DFT results

Mo2ReS5Se [Cm]
functional: PBE+D3(BJ)
unit-cell volume: 312.8 Å³
number of atoms in the cell: 18

monoclinic Sn2ZnSr2 [C2/m, No. 12]
functional: r2SCAN
unit-cell volume: 594.4 Å³
number of formula units Z: 4

MgZnO2 [P3m1]
functional: revPBE+D3(BJ)
unit-cell volume: 47.89 Å³
number of formula units Z: 1

orthorhombic PdCo3 [Pmmn, No. 59]
functional: HSE06
unit-cell volume (8 atoms): 104.9 Å³